Bi₂(CO₃)₃ (I2₁3), electron carriers by HSE06+SOC -> max. power factor/τ (T = 300 K) 9.3 ×10¹⁰ W/(m K² s), max. power factor/τ (T = 600 K) 14 ×10¹⁰ W/(m K² s), max. power factor/τ (T = 900 K) 17 ×10¹⁰ W/(m K² s)
Bi₂MgSe₄ (R3̄m), hole-type charge carriers by HSE06+SOC -> max. power factor/τ (T = 300 K) 2.4 ×10¹⁰ W/(m K² s)
Y₂OS₂ (P2₁/c), hole-type charge carriers by HSE06+SOC -> max. power factor/τ (T = 300 K) 7.0 ×10¹⁰ W/(m K² s), max. power factor/τ (T = 600 K) 18 ×10¹⁰ W/(m K² s), max. power factor/τ (T = 900 K) 29 ×10¹⁰ W/(m K² s)
Ga₄SnS₇ (Pc), electron carriers by r²SCAN+SOC -> max. power factor/τ (T = 300 K) 5.7 ×10¹⁰ W/(m K² s), max. power factor/τ (T = 600 K) 16 ×10¹⁰ W/(m K² s), max. power factor/τ (T = 900 K) 24 ×10¹⁰ W/(m K² s)
N₂O₄ (P1̄), hole-type charge carriers by r²SCAN+SOC -> max. power factor/τ (T = 300 K) 25 ×10¹⁰ W/(m K² s), max. power factor/τ (T = 600 K) 47 ×10¹⁰ W/(m K² s), max. power factor/τ (T = 900 K) 62 ×10¹⁰ W/(m K² s)
MgGa2GeN4 (I-42m), holes by HSE06+SOC -> max. power factor/τ (T = 300 K) 24 ×10¹⁰ W/(m K² s), max. power factor/τ (T = 600 K) 65 ×10¹⁰ W/(m K² s), max. power factor/τ (T = 900 K) 97 ×10¹⁰ W/(m K² s)